First-principles data

With r2SCAN+SOC, we obtain for triclinic LaBN2 (P-1, no. 2) a valence spin splitting of 0.00 meV, a valence spin splitting coefficient α of 0.00 eV Å, a conduction spin splitting of 0.00 meV and a conduction spin splitting coefficient α of 0.00 eV Å.
With r2SCAN+SOC, we obtain for tetragonal ordered Mg0.5Cd0.5S (I41/amd, no. 141) a valence spin splitting of 0.00 meV, a valence spin splitting coefficient α of 0.00 eV Å, a conduction spin splitting of 0.00 meV and a conduction spin splitting coefficient α of 0.00 eV Å.
Calculations on triclinic PdSBr2 (P-1, no. 2) with r2SCAN+SOC yield a valence spin splitting of 0.00 meV, a valence spin splitting coefficient α of 0.00 eV Å, a conduction spin splitting of 0.00 meV and a conduction spin splitting coefficient α of 0.00 eV Å.
Calculations on monoclinic CuMgScS3 (P21/m, no. 11) with r2SCAN+SOC yield a valence spin splitting of 0.00 meV, a valence spin splitting coefficient α of 0.00 eV Å, a conduction spin splitting of 0.00 meV and a conduction spin splitting coefficient α of 0.00 eV Å.
Calculations on orthorhombic Cs2SrBr3Cl (Immm, no. 71) with r2SCAN+SOC yield a valence spin splitting of 0.00 meV, a valence spin splitting coefficient α of 0.00 eV Å, a conduction spin splitting of 0.00 meV and a conduction spin splitting coefficient α of 0.00 eV Å.
Calculations on GaH2P3O10·2H2O (P2/c) with r2SCAN+SOC yield a valence spin splitting of 0.00 meV, a valence spin splitting coefficient α of 0.00 eV Å, a conduction spin splitting of 0.00 meV and a conduction spin splitting coefficient α of 0.00 eV Å.
Calculations on monoclinic RbBiBeS3 (P21/m, no. 11) with r2SCAN+SOC yield a valence spin splitting of 0.00 meV, a valence spin splitting coefficient α of 0.00 eV Å, a conduction spin splitting of 0.00 meV and a conduction spin splitting coefficient α of 0.00 eV Å.
Calculations on monoclinic C11H13Cl2N3O8 (P21, no. 4) with r2SCAN+SOC yield a valence spin splitting of 0.00 meV and a conduction spin splitting of 0.00 meV.
Calculations on monoclinic La3AsO3 (C2/m, no. 12) with r2SCAN+SOC yield a valence spin splitting of 0.00 meV, a valence spin splitting coefficient α of 0.00 eV Å, a conduction spin splitting of 0.00 meV and a conduction spin splitting coefficient α of 0.00 eV Å.
With r2SCAN+SOC, we obtain for tetragonal Mg2RhH5 (P4/nmm, no. 129) a valence spin splitting of 0.00 meV, a valence spin splitting coefficient α of 0.00 eV Å, a conduction spin splitting of 0.00 meV and a conduction spin splitting coefficient α of 0.00 eV Å.
With r2SCAN+SOC, we obtain for monoclinic MgWO4 (C2/c, no. 15) a valence spin splitting of 0.00 meV, a valence spin splitting coefficient α of 0.00 eV Å, a conduction spin splitting of 0.00 meV and a conduction spin splitting coefficient α of 0.00 eV Å.
Calculations on rhombohedral Ag2PtF6 (R-3, no. 148) with r2SCAN+SOC yield a valence spin splitting of 0.00 meV, a valence spin splitting coefficient α of 0.00 eV Å, a conduction spin splitting of 0.00 meV and a conduction spin splitting coefficient α of 0.00 eV Å.
Calculations on monoclinic Ba4SbPCl2 (P2/m, no. 10) with r2SCAN+SOC yield a valence spin splitting of 0.00 meV, a valence spin splitting coefficient α of 0.00 eV Å, a conduction spin splitting of 0.00 meV and a conduction spin splitting coefficient α of 0.00 eV Å.
Calculations on enargite-type Cu3PS4 with r2SCAN+SOC yield a valence spin splitting of 0.00 meV and a conduction spin splitting of 0.00 meV.
Calculations on tetragonal Li2BaSiS4 (I-42m, no. 121) with r2SCAN+SOC yield a valence spin splitting of 0.00 meV and a conduction spin splitting of 0.00 meV.
Calculations on monoclinic Li2ReH9 (Cm, no. 8) with r2SCAN+SOC yield a valence spin splitting of 33 meV, a valence spin splitting coefficient α of 0.29 eV Å, a conduction spin splitting of 26 meV and a conduction spin splitting coefficient α of 0.17 eV Å.